Computed values

Task: estimate the PBEsol result for Cr2PdTe4 (C2/m) (remark: not the ground state).
Answer: conventional cell volume 316.3 Å³, number of formula units Z 2 and volume per atom 22.59 Å³

Task: estimate the LDA result for GaHf2O (R3m).
Answer: unit cell volume (hexagonal axes) 175.4 Å³ and number of atoms in the cell 12